Simulation summary

| Formula | Symmetry | Functional | Result |
|---|---|---|---|
| Gd3Co2Ge3 (gadolinium cobalt germanide) | Cmcm, #63 | DFT (r2SCAN) | NN Co–Ge separation 2.40 Å; NN Gd–Ge separation 2.96 Å |
| Ce4Rh12Si (cerium rhodium silicide) | Im-3m, #229 | DFT (r2SCAN) | G 36 GPa; modulus of elasticity 103 GPa |
| TiWMnFe | F-43m | DFT (r2SCAN) | color coordinate L* 83; a* coordinate in CIELAB color space -2; colour coordinate b* 4; CIELAB chroma 5 |
| Ir2O5 (iridium oxide) | C2/c, #15 | DFT (r2SCAN) | G 99.3 GPa; modulus of elasticity 254 GPa; lateral contraction ratio ν 0.28; theoretical density 10.4 g/cm3; bulk modulus of elasticity 189 GPa; universal elastic anisotropy index 1.4 |